DFT results

Calculations on SbB<sub>3</sub>N<sub>4</sub> (P-6m2, hexagonal) with DFT (LDA) yield a cell volume of 85.35 Å³ and a number of formula units Z of 1.
Calculations on RbLaSe2 (P-3m1) with WC yield a cell volume (Z = 1) of 134.2 Å³ and a volume per atom of 33.54 Å³.
Calculations on the strontium cobalt arsenide SrCo<sub>6</sub>As<sub>2</sub> (P4/mmm, tetragonal) with DFT (PBEsol) yield a cell volume of 128.2 Å³ and a number of formula units Z of 1.
Calculations on half-Heusler MgCuSb (F-43m) with PET-OMat-S (machine-learned potential) yield a cell volume (Z = 4) of 242.2 Å³ and a volume per atom of 20.18 Å³.
With DFT (r2SCAN), we obtain for calcium magnesium tungstate (Ca<sub>2</sub>MgWO<sub>6</sub>) (I4/m, tetragonal) a cell volume of 231.4 Å³ and a number of atoms in the cell of 20.
With DFT (LDA), we obtain for the palladium silicide PdSi<sub>2</sub> (C2/m, monoclinic) a cell volume (Z = 4) of 182.0 Å³.
With hybrid DFT (HSE06), we obtain for Al<sub>15</sub>Ti<sub>8</sub>O<sub>36</sub>(AsO<sub>4</sub>) (Pm, monoclinic) a cell volume (Z = 1) of 658.6 Å³.
With WC, we obtain for the tantalum titanium carbide TaTi<sub>2</sub>C<sub>3</sub> (P-3m1, trigonal) a cell volume (Z = 1) of 62.01 Å³.
With r2SCAN+U, we obtain for BaGeTeO<sub>6</sub> (P312, trigonal) a cell volume of 132.2 Å³, a number of formula units Z of 1 and a volume per atom of 14.69 Å³.
Calculations on rubidium perrhenate (RbReO<sub>4</sub>) (I-4, tetragonal) with DFT (r2SCAN) yield a cell volume of 216.0 Å³ and a number of formula units Z of 2.
Calculations on InGaAlSb3 (Imm2) with DFT (PBE) yield a cell volume of 386.0 Å³ and a number of formula units Z of 2.
Calculations on Zn<sub>5</sub>Se<sub>3</sub>Te<sub>2</sub> (Imm2, orthorhombic) with hybrid DFT (HSE06) yield a cell volume (20 atoms) of 508.0 Å³.
With PBE+U, we obtain for SrCa2Cr2O7 (Cmcm) a cell volume of 576.0 Å³, a number of formula units Z of 4 and a volume per atom of 12.00 Å³.
Calculations on cubic antiperovskite PbSr₃N with DFT (r2SCAN) yield a cell volume (5 atoms) of 145.1 Å³ and a volume per atom of 29.01 Å³.
Calculations on Ca<sub>3</sub>Cd(TeO<sub>3</sub>)<sub>4</sub> (P-1, triclinic) with DFT (r2SCAN) yield a cell volume (Z = 1) of 298.2 Å³.
Calculations on CdZn3S4 (R3m) with DFT (r2SCAN) yield a cell volume (hexagonal axes) of 502.6 Å³, a number of atoms in the cell of 24 and a volume per atom of 20.94 Å³.
Calculations on the magnesium titanium carbide Mg<sub>2</sub>TiC<sub>2</sub> (P-3m1, trigonal) with DFT (r2SCAN) yield a cell volume of 67.70 Å³, a number of atoms in the cell of 5 and a volume per atom of 13.54 Å³.
Calculations on PZT 50/50 (Pb<sub>2</sub>ZrTiO<sub>6</sub>) (I4/m, tetragonal) with SevenNet-0+D3(BJ) (machine-learned potential) yield a cell volume (20 atoms) of 265.8 Å³ and a volume per atom of 13.29 Å³.
Calculations on Pd3Al (I4/mcm) with hybrid DFT (HSE06) yield a cell volume of 233.1 Å³, a number of formula units Z of 4 and a volume per atom of 14.57 Å³.
With MACE-MPA-0 (machine-learned potential), we obtain for SrCaCo<sub>4</sub>GaB<sub>3</sub> (C2, monoclinic) a cell volume (20 atoms) of 283.6 Å³.
Calculations on Zn<sub>2</sub>SSe (Cm, monoclinic) with vdW-DF2 yield a cell volume (16 atoms) of 377.7 Å³.
With r2SCAN+D4, we obtain for the bismuth scandium sulfide BiScS<sub>3</sub> (P2<sub>1</sub>/m, monoclinic) a cell volume (10 atoms) of 241.2 Å³.
With PET-OMat-S (machine-learned potential), we obtain for MnPt5 (Cmmm) a cell volume (12 atoms) of 183.9 Å³.
With DFT (PBE), we obtain for the scandium aluminum nitride ScAlN<sub>2</sub> (P4/mmm, tetragonal) a cell volume of 40.82 Å³ and a number of atoms in the cell of 4.